Calculated properties

Nb₃GaCN (P3̄m1); r²SCAN; E_above_hull: 92 meV per atom; cohesive energy: 6.51 eV atom⁻¹; Fermi-level density of states: 0.38 per eV per atom; bare electronic specific heat coefficient γ: 5.40 mJ/(mol K²); D_calc: 7.87 g/cm3
Ta₄Pt₃S₁₆ (C2/m); r2SCAN+rVV10; E_above_hull: 38 meV per atom; cohesive energy: 5.19 eV atom⁻¹; Fermi-level density of states: 0.10 per eV per atom; bare electronic specific heat coefficient γ: 5.3 mJ/(mol K²); D_calc: 6.80 g/cm3; ΔE_f with SOC: -0.799 eV atom⁻¹
HfNbSi₂ (Pmc2₁); r²SCAN; E_above_hull: 80 meV per atom; cohesive energy: 6.25 eV atom⁻¹; Fermi-level density of states: 0.42 per eV per atom; bare electronic specific heat coefficient γ: 3.92 mJ/(mol K²); D_calc: 8.44 g/cm3; ΔE_f with SOC: -0.721 eV atom⁻¹
Lu5Ru2O12 (C2/m); r²SCAN; C_V at 50 K: 63 J/(mol K); C_V at 100 K: 156 J/(mol K); C_V at 200 K: 294 J/(mol K); C_V at 298 K: 369 J/(mol K); C_V at 600 K: 443 J/(mol K); C_V at 1000 K: 462 J/(mol K)
Y₃Pd₇P₄ (C2/m); r²SCAN; E_above_hull: 13 meV per atom; cohesive energy: 4.97 eV atom⁻¹; Fermi-level density of states: 0.56 per eV per atom; bare electronic specific heat coefficient γ: 18.5 mJ/(mol K²); D_calc: 8.10 g/cm3
RhGa2Al6 (P-62m); PBEsol+DMFT; Sommerfeld coefficient: 5.022 mJ/(mol K²)
Y2FeAl4Ga2 (I4/mmm); PBEsol+DMFT; Sommerfeld coefficient: 28.170 mJ/(mol K²)
Y₂Au₆Ga (P3̄m1); r²SCAN; E_above_hull: 51 meV per atom; cohesive energy: 4.16 eV atom⁻¹; Fermi-level density of states: 0.38 per eV per atom; bare electronic specific heat coefficient γ: 8.01 mJ/(mol K²); D_calc: 13.1 g/cm3; ΔE_f with SOC: -0.661 eV atom⁻¹